| formula | symmetry | case | method | remark | result |
|---|---|---|---|---|---|
| Al2Ge2O7 | C2/c | Cl on O's site, site 4e at 0 0.67 0.25 | HSE06 | further charges may be stable | (+1/-1) CTL above the VBM 4.15 eV; (+1/-1) CTL below the CBM 1.47 eV |
| triclinic Ag10Si4O13 | P-1 | interstitial H atom | r²SCAN with HSE06 band edges | - | (+1/0) CTL above the VBM 1.58 eV; (+1/0) CTL below the CBM 0.05 eV |
| cubic calcium fluoride | Fm-3m | Ca vacancy | r²SCAN with HSE06 band edges | - | (+1/0) CTL above the VBM 1.18 eV; (+1/0) CTL below the CBM 8.27 eV; (0/-1) CTL above the VBM 1.54 eV; (0/-1) CTL below the CBM 7.91 eV; (-1/-2) CTL above the VBM 1.93 eV; (-1/-2) CTL below the CBM 7.52 eV |
| tetragonal Zn5TeSe4 | I-4m2 | Li substitutional on Zn, 4e (0, 0, 0.4) | HSE06 | - | (0/-1) CTL above the VBM 0.09 eV; (0/-1) CTL below the CBM 1.98 eV |